DFT results

Calculations on a H interstitial (H<sub>i</sub>) in Dy<sub>2</sub>OS<sub>2</sub> (space group No. 62) with DFT-HSE06 (remark: 4f levels left out) yield a (1+/1-) level relative to the valence band maximum of 2.09 eV and a (1+/1-) level's depth below the conduction band minimum of 1.04 eV.